| compound | symmetry | method | result |
|---|---|---|---|
| Bi7Ta3O18 | P1, no. 1 | r2SCAN | average QTAIM charge of Bi 1.97 e; average QTAIM charge of Ta 3.03 e; average QTAIM charge of O -1.27 e |
| Sc2HfPd3Ge3 | Amm2, no. 38 | r2SCAN | average QTAIM charge of Sc 1.61 e; average QTAIM charge of Hf 1.65 e; average QTAIM charge of Pd -0.82 e; average QTAIM charge of Ge -0.80 e |
| Cu15Au4Ge | P4/mmm, no. 123 | r2SCAN | average QTAIM charge of Cu 0.16 e; average QTAIM charge of Au -0.59 e; average QTAIM charge of Ge -0.08 e |
| MgZrZn | P4mm, no. 99 | r2SCAN | average QTAIM charge of Mg 0.90 e; average QTAIM charge of Zr 0.47 e; average QTAIM charge of Zn -1.37 e |
| La5Sb2As2 | Cmce, no. 64 | r2SCAN+rVV10 | average QTAIM charge of La 1.39 e; average QTAIM charge of Sb -1.72 e; average QTAIM charge of As -1.74 e |
| LiPd4HgP | P4/mmm | r2SCAN | average QTAIM charge of Li 0.87 e; average QTAIM charge of Pd -0.17 e; average QTAIM charge of Hg -0.25 e; average QTAIM charge of P 0.05 e |
| YNi2Pt3 | P6/mmm, no. 191 | r2SCAN | average QTAIM charge of Y 1.91 e; average QTAIM charge of Ni 0.07 e; average QTAIM charge of Pt -0.69 e |
| Ta2WRh | P4/mmm, no. 123 | r2SCAN | average QTAIM charge of Ta 1.01 e; average QTAIM charge of W -0.70 e; average QTAIM charge of Rh -1.33 e |
| Y2AuB2 | Cmmm, no. 65 | r2SCAN | average QTAIM charge of Y 1.65 e; average QTAIM charge of Au -1.38 e; average QTAIM charge of B -0.96 e |
| Rb3Cu8Se6 | C2/m, no. 12 | r2SCAN | average QTAIM charge of Rb 0.79 e; average QTAIM charge of Cu 0.34 e; average QTAIM charge of Se -0.85 e |
| Y6Pd2S | P21/c, no. 14 | r2SCAN | average QTAIM charge of Y 1.19 e; average QTAIM charge of Pd -2.69 e; average QTAIM charge of S -1.75 e |
| ZnGa3As4 | I-42m, no. 121 | r2SCAN | average QTAIM charge of Zn 0.55 e; average QTAIM charge of Ga 0.72 e; average QTAIM charge of As -0.68 e |
| C10H8ClN | Pca21, no. 29 | r2SCAN+rVV10 | average QTAIM charge of C 0.10 e; average QTAIM charge of H 0.06 e; average QTAIM charge of N -1.29 e; average QTAIM charge of Cl -0.24 e |
| LiBaGaF6 | P312, no. 149 | r2SCAN | average QTAIM charge of Li 0.92 e; average QTAIM charge of Ba 1.77 e; average QTAIM charge of Ga 2.19 e; average QTAIM charge of F -0.81 e |
| Hf5S8 | R-3m, no. 166 | r2SCAN | average QTAIM charge of Hf 2.04 e; average QTAIM charge of S -1.27 e |
| Mg6ZnIn2 | P-62m | r2SCAN | average QTAIM charge of Mg 1.41 e; average QTAIM charge of Zn -3.28 e; average QTAIM charge of In -2.58 e |
| Ca2ZnSn2 | C2/m, no. 12 | r2SCAN | average QTAIM charge of Ca 1.36 e; average QTAIM charge of Zn -0.29 e; average QTAIM charge of Sn -1.22 e |
| LaPd4Si2 | P42/mnm, no. 136 | r2SCAN | average QTAIM charge of La 1.57 e; average QTAIM charge of Pd -0.53 e; average QTAIM charge of Si 0.27 e |
| Y3SiN | Cmcm | r2SCAN | average QTAIM charge of Y 1.46 e; average QTAIM charge of Si -2.27 e; average QTAIM charge of N -2.04 e |
| Ca4Ag3Ga | P4/mmm | r2SCAN | average QTAIM charge of Ca 1.33 e; average QTAIM charge of Ag -1.30 e; average QTAIM charge of Ga -1.43 e |
| Nd3CBr5 | P-1, no. 2 | r2SCAN+rVV10 | average QTAIM charge of Nd 1.72 e; average QTAIM charge of C -1.46 e; average QTAIM charge of Br -0.74 e |
| Sr2VN3 | C2/c, no. 15 | r2SCAN | average QTAIM charge of Sr 1.50 e; average QTAIM charge of V 1.88 e; average QTAIM charge of N -1.62 e |
| BaLaF6 | P-1 | r2SCAN | average QTAIM charge of Ba 1.75 e; average QTAIM charge of La 2.39 e; average QTAIM charge of F -0.69 e |
| CsP2IO8 | C2/m | r2SCAN | average QTAIM charge of Cs 0.93 e; average QTAIM charge of P 3.84 e; average QTAIM charge of I 2.83 e; average QTAIM charge of O -1.43 e |
| Y2RuSn2 | C2/m | r2SCAN | average QTAIM charge of Y 1.64 e; average QTAIM charge of Ru -1.46 e; average QTAIM charge of Sn -0.90 e |
| VMo2NiP4 | P-3m1, no. 164 | r2SCAN | average QTAIM charge of V 1.19 e; average QTAIM charge of Mo 0.87 e; average QTAIM charge of Ni 0.21 e; average QTAIM charge of P -0.79 e |
| Cs4RbF6 | R-3c, no. 167 | r2SCAN | average QTAIM charge of Cs 0.92 e; average QTAIM charge of Rb 0.88 e; average QTAIM charge of F -0.76 e |
| CaY4In5 | P4/mmm, no. 123 | r2SCAN | average QTAIM charge of Ca 1.30 e; average QTAIM charge of Y 1.42 e; average QTAIM charge of In -1.39 e |
| ordered BeGeAs0.5P1.5 | C2, no. 5 | r2SCAN | average QTAIM charge of Be 1.59 e; average QTAIM charge of Ge 0.69 e; average QTAIM charge of As -1.00 e; average QTAIM charge of P -1.19 e |
| C13H22N2O | P-1 | r2SCAN+rVV10 | average QTAIM charge of C 0.21 e; average QTAIM charge of H 0.04 e; average QTAIM charge of O -1.27 e; average QTAIM charge of N -1.19 e |
| Zr2Ta3Mo | R-3m, no. 166 | r2SCAN | average QTAIM charge of Zr 1.27 e; average QTAIM charge of Ta -0.44 e; average QTAIM charge of Mo -1.23 e |
| Ca2Si5N8 | P21 | r2SCAN | average QTAIM charge of Ca 1.55 e; average QTAIM charge of Si 3.19 e; average QTAIM charge of N -2.38 e |